Calculated properties

According to DFT (r2SCAN), Bi2(SO4)(TeO3)2 (space group C2/c) has a dimensionless Fröhlich coupling strength for electrons of 4.87, an E_b (electron polaron) of 223 meV, a hole–LO-phonon Fröhlich coupling α_h of 5.53 and an effective LO phonon energy ħω_LO of 43 meV.
At the r2SCAN with HSE06 band edges level, F on Se's site in Cu2HgSnSeS3 (space group Cm) (in the growth that favours it most) shows a ΔE_f(q = +1) with the Fermi energy at the VBM of 0.52 eV, a ΔE_f(q = 0) with the Fermi energy at the VBM of 1.14 eV and a ΔE_f(q = -1) with the Fermi energy at the VBM of 1.86 eV.
At the WC level, Au2HgSiS2Se2 (space group Fmm2) shows a frequency of the lowest Γ-point optical mode (negative values denote imaginary frequencies) of -29.77 cm-1.
At the r2SCAN+rVV10 level, CuCrSnTe4 (space group Imma) shows an incompressibility of 58 GPa.
According to hybrid DFT (HSE06), K3Cu2HgCl9 (space group C2/m) has a calculated direct band gap of 0.33 eV.
According to DFT (r2SCAN), B4C (boron carbide) (space group Cm) (geometry optimized at the r²SCAN-D4 level) has an ε_∞ of 6.77.
According to r2SCAN with spin–orbit coupling, ordered BaCd0.5Zn0.5OTe (space group P3m1) has a VB spin splitting of 0.00 meV, a spin-splitting energy ΔE (CB) of 6 meV and a conduction band spin splitting parameter α_c of 0.36 eV Å.
At the r2SCAN and r2SCAN+rVV10 level, Cu2CrS4 (space group I-42m) shows a static ε_r of 10.